First-principles data

formula; symmetry; case; theory; remark; result
C6H2CdN2O4; #14; -; r2SCAN+rVV10; -; mean electron effective mass 6.80 electron masses
chromium dinitride (CrN2); #187; -; DFT-r2SCAN; signs depend on the cell's orientation; ions' part of the Pockels coefficient (r22) 0.10 pm/V
InZn2Ti; #123; -; DFT-r2SCAN; -; "plasma frequency 4.45 eV; rms Fermi velocity 5.41 ×10⁵ m/s; resistivity times mean free path 15.3 ×10⁻¹⁶ Ω m²; lowest plasma frequency 4.40 eV; highest plasma frequency 4.57 eV; resistivity times mean free path along best axis 13.8 ×10⁻¹⁶ Ω m²"
Pt2K4Rb5C4I5; #5; -; r2SCAN+rVV10; -; volume 37.0 Å³ per atom
GaRuMoLi; #216; -; DFT-r2SCAN; -; "nearest neighbours (Li–Mo) 2.60 Å; nearest neighbours (Mo–Ru) 2.60 Å; nearest neighbours (Ru–Ga) 2.60 Å"
LaRaLiS3; #62; -; r2SCAN+rVV10; -; "field gradient Vzz (La) 5.85 ×10²¹ V/m²; field gradient's asymmetry (La) 0.22; quadrupole coupling size (La) 29.1 MHz; highest NQR line (La) 6.21 MHz"
YBiO3; R3c; at 300 K; DFT-r2SCAN; -; "median free path (heat carriers) 35 nm; median speed (heat carriers) 2.1 km/s; median lifetime (heat carriers) 18 ps"
MgK4S3; #12; -; DFT-HSE06; -; theoretical band gap 3.17 eV
K2NaRuCl6; C2/m; -; r2SCAN+rVV10 shifted to the HSE06 gap; -; "refractive index at 589 nm (nearly perpendicular to the ab plane) 1.92; refractive index at 589 nm (at 3° from a) 2.01; refractive index at 589 nm (along b) 2.08"
CaB2TiO6; R-3c; on the lattice of CaB2HfO6; DFT-HSE06; -; theoretical band gap 4.74 eV
TiSi2O6; C2/c; holes; r2SCAN + SOC; -; "Seebeck coefficient at 300 K (doping 1e+18 per cm³) 684 μV/K; Seebeck coefficient at 300 K (doping 1e+19 per cm³) 486 μV/K; Seebeck coefficient at 300 K (doping 1e+20 per cm³) 288 μV/K; Seebeck coefficient at 300 K (doping 1e+21 per cm³) 98 μV/K"
In2CaSe4(100) surface; #62; -; r2SCAN+rVV10; perhaps lowered by a distortion; surface energy 0.58 J/m²
Hf3Ta2Ga3; P63/mcm; -; DFT-r2SCAN; -; volume 18.2 Å³ per atom
Zn17NbSc; #160; -; DFT-r2SCAN; -; "unscreened plasma energy of free electrons 3.28 eV; least unscreened plasma energy over polarisations 3.18 eV; lowest plasmon 13.11 eV; sunlight absorbed by an opaque piece 41 %; daylight through a 10 nm film 16 %; width of hyperbolic range 0.00 eV"
Fe3UB2; #191; -; DFT-r2SCAN; -; "mean on site force constant (U) 142 N/m; mean on site force constant (Fe) 216 N/m; mean on site force constant (B) 174 N/m"
C8H14ClGaN6S2; #2; S-site vacancy, site 2i at 0.12 0.62 0.97, in equilibrium with the phases into which the crystal would decompose; r2SCAN+rVV10 with HSE06 band edges; -; formation energy with Fermi level at valence band top (charge 0) 1.90 eV